{"formula": "Bi2Zn2Sb4Te4Se3S4", "sg": "P-3m1", "xc": "r2SCAN+rVV10", "computed VBM–CBM gap [eV]": 0.53}